compound	space group	functional	result
ordered Rb$_3$OCl$_{0.5}$I$_{0.5}$	P4/mmm	DFT-PBE	unit cell volume 350.8 Å³; number of atoms in the cell 10
ordered Ba$_{0.5}$Ca$_{0.5}$IrGe$_3$	Amm2	SG4	unit cell volume (20 atoms) 397.9 Å³
K6ZnCdH10	I-42m	DFT-PBEsol	unit cell volume 630.6 Å³; number of formula units Z 2
ScPdAuZn	F-43m	DFT-PBEsol	unit cell volume (16 atoms) 258.8 Å³; volume per atom 16.17 Å³
La$_2$SnS$_5$	Pbam	r2SCAN+rVV10	unit cell volume (Z = 2) 359.7 Å³; volume per atom 22.48 Å³
Al2Ga4PN5	P1	SevenNet-l3i5 (machine-learned potential)	unit cell volume (12 atoms) 150.6 Å³
Sn2GeSi	C2/m	vdW-DF-cx	unit cell volume (16 atoms) 456.8 Å³
NaCuH$_2$O$_2$	C2	DFT-PBEsol	unit cell volume (12 atoms) 131.2 Å³; volume per atom 10.93 Å³
BaMo$_6$Te$_3$S$_3$	P-6	r2SCAN+rVV10	unit cell volume (13 atoms) 308.9 Å³; volume per atom 23.76 Å³
Mg$_2$CoSn	P6$_3$/mmc	DFT-r2SCAN	unit cell volume (Z = 2) 145.5 Å³
L12 ScAl3	Pm-3m	DFT-r2SCAN	unit cell volume (4 atoms) 68.32 Å³; volume per atom 17.08 Å³
CsCdInTe$_3$	Cmcm	DFT-r2SCAN	unit cell volume (Z = 4) 902.2 Å³
KSe$_3$I	R3m	DFT-PBEsol	unit cell volume (hexagonal axes) 547.1 Å³; number of formula units Z 3; volume per atom 36.48 Å³
PbOS	P4/nmm	r2SCAN+rVV10	unit cell volume 103.5 Å³; number of atoms in the cell 6
Ag$_2$HgSiSTe$_3$	Cm	DFT-r2SCAN	unit cell volume (Z = 2) 470.2 Å³
NaTlRhMo$_2$O$_3$(PO$_4$)$_3$	P1	r2SCAN+U	unit cell volume (Z = 2) 604.9 Å³
Cu$_3$PSe$_4$	Pmn2$_1$	DFT-PBEsol	unit cell volume 320.2 Å³; number of atoms in the cell 16
TaNbCo4Mo2	P-4m2	DFT-PBEsol	unit cell volume 105.1 Å³; number of formula units Z 1
TiNbRuAl	F-43m	DFT-PBEsol	unit cell volume (Z = 4) 247.2 Å³
beta-CuBr	-	DFT-PBE	unit cell volume (Z = 2) 93.96 Å³
Ca$_2$V$_2$O$_7$	Ima2	DFT-r2SCAN	unit cell volume 511.3 Å³; number of atoms in the cell 44
K2PbSnCl6	P4/mmm	PET-MAD-S 1.6 (machine-learned potential)	unit cell volume 348.3 Å³; number of formula units Z 1
Pd$_2$ZrPb$_3$	Fmm2	DFT-PBEsol	unit cell volume 522.1 Å³; number of atoms in the cell 24
Ta$_6$W$_5$Al	Immm	EAM (force field)	unit cell volume (Z = 2) 409.9 Å³; volume per atom 17.08 Å³
CaAlCl$_5$	C2/c	r2SCAN+rVV10	unit cell volume (Z = 4) 812.3 Å³; volume per atom 29.01 Å³
Sc2BiAlO6	R3	DFT (LDA)	unit cell volume (hexagonal axes) 335.9 Å³; number of formula units Z 3
GaB$_2$NP$_2$	P3m1	DFT-PBEsol	unit cell volume (Z = 1) 70.08 Å³
ScTiGe	P4/nmm	optB86b-vdW	unit cell volume (6 atoms) 110.1 Å³
KAlHf$_2$O$_6$	P4/mmm	DFT-PBEsol	unit cell volume (10 atoms) 130.4 Å³; volume per atom 13.04 Å³
Hg$_2$CdSeS$_2$	Cmc2$_1$	HSE06+D3	unit cell volume (Z = 4) 619.7 Å³; volume per atom 25.82 Å³
tetragonal Rb$_2$TeI$_6$	-	DFT-PBE	unit cell volume 843.8 Å³; number of atoms in the cell 18
NdTe$_3$	Cmcm	r2SCAN+D3(BJ)	unit cell volume 496.2 Å³; number of atoms in the cell 16